{"compound": "Pt", "space_group": "I4/mmm, No. 139", "observed": "Pt (Fm-3m): cohesive energy 5.84 eV per atom (0 K), Sommerfeld coefficient 6.8 mJ/(mol K²) (low-temperature calorimetry), density 21.4 g/cm³ (at STP)", "method": "r2SCAN", "E_hull [meV atom⁻¹]": 79, "cohesive energy [eV/atom]": 5.60, "D(E_F) [per eV per atom]": 0.98, "bare Sommerfeld coefficient [mJ/(mol K²)]": 2.32, "density [g/cm3]": 19.9, "DFT+SOC formation energy [eV/atom]": 0.092}
{"compound": "Sr3In2Sn9", "space_group": "Immm", "method": "r2SCAN", "E_hull [meV atom⁻¹]": 126, "cohesive energy [eV/atom]": 3.10, "D(E_F) [per eV per atom]": 0.44, "bare Sommerfeld coefficient [mJ/(mol K²)]": 14.4, "density [g/cm3]": 6.11, "DFT+SOC formation energy [eV/atom]": -0.274}
{"compound": "Cr3Pd12Ag", "space_group": "P4/mmm, No. 123", "method": "r2SCAN", "E_hull [meV atom⁻¹]": 4, "cohesive energy [eV/atom]": 4.04, "D(E_F) [per eV per atom]": 1.36, "bare Sommerfeld coefficient [mJ/(mol K²)]": 51.5, "density [g/cm3]": 10.72}
{"compound": "Zr2Rh3Au", "space_group": "P-3m1, No. 164", "method": "r2SCAN", "E_hull [meV atom⁻¹]": 0.0, "cohesive energy [eV/atom]": 6.00, "D(E_F) [per eV per atom]": 0.32, "bare Sommerfeld coefficient [mJ/(mol K²)]": 4.62, "density [g/cm3]": 11.47, "DFT+SOC formation energy [eV/atom]": -0.821}
{"compound": "Bi3Te", "space_group": "Pmm2, No. 25", "method": "r2SCAN+rVV10", "E_hull [meV atom⁻¹]": 93, "cohesive energy [eV/atom]": 2.56, "D(E_F) [per eV per atom]": 0.73, "bare Sommerfeld coefficient [mJ/(mol K²)]": 6.84, "density [g/cm3]": 9.29, "DFT+SOC formation energy [eV/atom]": -0.036}
{"compound": "YMg4Pt", "space_group": "Pmma, No. 51", "method": "r2SCAN", "E_hull [meV atom⁻¹]": 29, "cohesive energy [eV/atom]": 3.26, "D(E_F) [per eV per atom]": 0.47, "bare Sommerfeld coefficient [mJ/(mol K²)]": 6.72, "density [g/cm3]": 4.72, "DFT+SOC formation energy [eV/atom]": -0.472}
{"compound": "Zr4TiRh5", "space_group": "P4/mmm, No. 123", "method": "r2SCAN", "E_hull [meV atom⁻¹]": 98, "cohesive energy [eV/atom]": 6.25, "D(E_F) [per eV per atom]": 1.11, "bare Sommerfeld coefficient [mJ/(mol K²)]": 26.3, "density [g/cm3]": 9.05}
{"compound": "CaYbPBr", "space_group": "R3m, No. 160", "method": "r2SCAN+rVV10", "E_hull [meV atom⁻¹]": 16, "cohesive energy [eV/atom]": 4.16, "D(E_F) [per eV per atom]": 0.44, "bare Sommerfeld coefficient [mJ/(mol K²)]": 4.16, "density [g/cm3]": 5.26, "DFT+SOC formation energy [eV/atom]": -1.777}
{"compound": "HfRhGe", "space_group": "Pnma", "method": "r2SCAN", "E_hull [meV atom⁻¹]": 0.0, "cohesive energy [eV/atom]": 6.16, "D(E_F) [per eV per atom]": 0.64, "bare Sommerfeld coefficient [mJ/(mol K²)]": 4.53, "density [g/cm3]": 11.99, "DFT+SOC formation energy [eV/atom]": -0.935}
{"compound": "Li3NpAs2", "space_group": "P-3m1, No. 164", "method": "r2SCAN", "E_hull [meV atom⁻¹]": 0.0, "cohesive energy [eV/atom]": 3.52, "D(E_F) [per eV per atom]": 0.06, "bare Sommerfeld coefficient [mJ/(mol K²)]": 0.90, "density [g/cm3]": 6.22, "DFT+SOC formation energy [eV/atom]": -1.005}
{"compound": "La3Ir3O11", "space_group": "Pn-3", "method": "r2SCAN", "E_hull [meV atom⁻¹]": 0.0, "cohesive energy [eV/atom]": 5.99, "D(E_F) [per eV per atom]": 0.24, "bare Sommerfeld coefficient [mJ/(mol K²)]": 9.5, "density [g/cm3]": 9.06, "DFT+SOC formation energy [eV/atom]": -2.232}
{"compound": "TiV4", "space_group": "P42/mnm, No. 136", "observed": "Ti0.2V0.8 (alloy, bcc, Im-3m): Sommerfeld coefficient 10.5 mJ/(mol K²)", "method": "r2SCAN", "E_hull [meV atom⁻¹]": 96, "cohesive energy [eV/atom]": 4.59, "D(E_F) [per eV per atom]": 1.05, "bare Sommerfeld coefficient [mJ/(mol K²)]": 12.35, "density [g/cm3]": 5.86}
{"compound": "Ba8Ag3Au", "space_group": "R-3m, No. 166", "method": "r2SCAN+rVV10", "E_hull [meV atom⁻¹]": 58, "cohesive energy [eV/atom]": 2.79, "D(E_F) [per eV per atom]": 0.73, "bare Sommerfeld coefficient [mJ/(mol K²)]": 20.5, "density [g/cm3]": 4.53, "DFT+SOC formation energy [eV/atom]": -0.196}
{"compound": "Y6Cu8P8O3", "space_group": "C222, No. 21", "method": "r2SCAN", "E_hull [meV atom⁻¹]": 69, "cohesive energy [eV/atom]": 5.03, "D(E_F) [per eV per atom]": 0.17, "bare Sommerfeld coefficient [mJ/(mol K²)]": 10.2, "density [g/cm3]": 5.75}
{"compound": "WNi14Ge", "space_group": "P4/mmm, No. 123", "method": "r2SCAN", "E_hull [meV atom⁻¹]": 51, "cohesive energy [eV/atom]": 4.84, "D(E_F) [per eV per atom]": 1.13, "bare Sommerfeld coefficient [mJ/(mol K²)]": 42.6, "density [g/cm3]": 10.22, "DFT+SOC formation energy [eV/atom]": -0.028}
{"compound": "CaLa5Ga3", "space_group": "P63/mcm", "method": "r2SCAN", "E_hull [meV atom⁻¹]": 38, "cohesive energy [eV/atom]": 3.83, "D(E_F) [per eV per atom]": 0.84, "bare Sommerfeld coefficient [mJ/(mol K²)]": 17.82, "density [g/cm3]": 5.99}
{"compound": "Sc2Zn16Si", "space_group": "R3m", "method": "r2SCAN", "E_hull [meV atom⁻¹]": 35, "cohesive energy [eV/atom]": 2.09, "D(E_F) [per eV per atom]": 0.24, "bare Sommerfeld coefficient [mJ/(mol K²)]": 11.0, "density [g/cm3]": 6.80}
{"compound": "MgCu2Si", "space_group": "Cmcm, No. 63", "method": "r2SCAN", "E_hull [meV atom⁻¹]": 110, "cohesive energy [eV/atom]": 3.63, "D(E_F) [per eV per atom]": 0.36, "bare Sommerfeld coefficient [mJ/(mol K²)]": 3.36, "density [g/cm3]": 5.18}
{"compound": "Nd2CdGe2", "space_group": "P4/mbm, No. 127", "method": "r2SCAN", "E_hull [meV atom⁻¹]": 0.0, "D(E_F) [per eV per atom]": 0.34, "bare Sommerfeld coefficient [mJ/(mol K²)]": 3.95, "density [g/cm3]": 7.44}
{"compound": "La2Pd2SbAs", "space_group": "P-6m2, No. 187", "method": "r2SCAN", "E_hull [meV atom⁻¹]": 19, "cohesive energy [eV/atom]": 4.89, "D(E_F) [per eV per atom]": 0.20, "bare Sommerfeld coefficient [mJ/(mol K²)]": 2.76, "density [g/cm3]": 7.91, "DFT+SOC formation energy [eV/atom]": -1.312}
{"compound": "Sc2SeS", "space_group": "P63/mmc, No. 194", "method": "r2SCAN", "E_hull [meV atom⁻¹]": 0.0, "cohesive energy [eV/atom]": 5.40, "D(E_F) [per eV per atom]": 0.35, "bare Sommerfeld coefficient [mJ/(mol K²)]": 3.32, "density [g/cm3]": 4.41}
{"compound": "BaPd2Al5", "space_group": "Immm", "method": "r2SCAN", "E_hull [meV atom⁻¹]": 0.0, "cohesive energy [eV/atom]": 4.16, "D(E_F) [per eV per atom]": 0.30, "bare Sommerfeld coefficient [mJ/(mol K²)]": 5.60, "density [g/cm3]": 5.07}
{"compound": "La2Rh4AgSb3", "space_group": "P-4m2", "method": "r2SCAN", "E_hull [meV atom⁻¹]": 0.0, "cohesive energy [eV/atom]": 4.84, "D(E_F) [per eV per atom]": 0.43, "bare Sommerfeld coefficient [mJ/(mol K²)]": 10.2, "density [g/cm3]": 9.08, "DFT+SOC formation energy [eV/atom]": -0.820}
{"compound": "La4AgAu3", "space_group": "Pm, No. 6", "method": "r2SCAN", "E_hull [meV atom⁻¹]": 1, "cohesive energy [eV/atom]": 4.35, "D(E_F) [per eV per atom]": 0.69, "bare Sommerfeld coefficient [mJ/(mol K²)]": 13.04, "density [g/cm3]": 9.35, "DFT+SOC formation energy [eV/atom]": -0.763}